Computed values

Task: estimate the r²SCAN+U+rVV10 result for Cu5FeCl12 (space group P-1).
Answer: zz component of the Fe electric-field-gradient tensor in its principal axis system 16.6 ×10²¹ V/m² and (V$_{xx}$ − V$_{yy}$)/V$_{zz}$ at the Fe site 0.55

Task: estimate the r²SCAN result for YScAu2Si2 (space group P3m1).
Answer: ω$_p$ 1.56 eV, root-mean-square Fermi velocity 2.74 ×10⁵ m/s, figure of merit ρ$_{0λ}$ 79.9 ×10⁻¹⁶ Ω m², minimum plasma frequency 1.05 eV, largest principal plasma frequency 1.76 eV and resistivity scaling figure of merit ρλ for the best axis 66.2 ×10⁻¹⁶ Ω m²

Task: estimate the r²SCAN result for Sn$_2$WZrSe$_4$S$_4$ (space group P-1, No. 2).
Answer: average DOS within approximately ±0.4 eV of the Fermi level 0.395 states/eV per atom and Γ-point frequency of the computational cell's topmost phonon branch 334.2 cm^-1

Q: What does DFT-LDA give for the (110) facet of Al$_4$Cu (space group I4/mmm, No. 139) (t$_{film}$ = 6.0 Å) (remark: doubtful)?
A: The average DOS within approximately ±0.2 eV of the Fermi level is 0.448 states/eV per atom.

Q: What does r²SCAN give for NbHf$_2$C$_3$ (space group P-3m1, No. 164)?
A: The maximum phonon energy is 88 meV.

Task: estimate the r²SCAN result for Y$_2$Si$_3$ (space group Cmcm, No. 63).
Answer: average volume of yttrium atoms by Bader partitioning 16.2 Å³ and average volume of silicon atoms by Bader partitioning 22.6 Å³

Q: What does HSE give for GeSiCl (space group P-3m1, No. 164)?
A: The theoretical direct band gap is 1.85 eV and the theoretical E$_g$^SOC is 1.73 eV.

Task: estimate the r²SCAN+U result for 6H-WCr$_2$Ba$_3$O$_9$ (space group P6$_3$/mmc, No. 194) (600 K).
Answer: frequency ω at which the normalized cumulative κ$_L$ of 100 nm grains reaches 50% 70 cm^-1 and frequency ω at which the normalized cumulative κ$_L$ of 100 nm grains reaches 90% 322 cm^-1

Q: What does r²SCAN+rVV10 give for Pa$_2$MgK$_2$Se$_6$ (space group C2/m, No. 12)?
A: The electron occupation of the 3p subshell per potassium atom is 6.0, the DOS-weighted average of E − E$_{VBM}$ over occupied K 3p states is -14.63 eV, the electron occupation of the 6d subshell per protactinium atom is 2.4, the electron occupation of the 5f subshell per protactinium atom is 1.8, the DOS-weighted average of E − E$_{VBM}$ over occupied Pa 5f states is -1.00 eV and the electron occupation of the 4p subshell per selenium atom is 4.7.

Q: What does HSE give for Mg$_2$BaP$_2$O$_8$ (space group P-3, No. 147)?
A: The theoretical bandgap energy is 6.6 eV.

Q: What does r²SCAN give for WCrLa$_3$O$_6$S$_3$ (space group P6$_3$/m, No. 176)?
A: The E$_{hull}$ is 0.0 meV atom⁻¹, the cohesive energy (E$_{coh}$) is 6.33 eV per atom, the mass density is 6.53 g cm⁻³ and the formation energy with SOC is -2.815 eV per atom.

Q: What does r²SCAN give for the (10-1) facet of Sn$_7$Ti$_6$O$_{26}$ (space group P2$_1$/c, No. 14)?
A: The surface energy σ is 1.5 J m-2.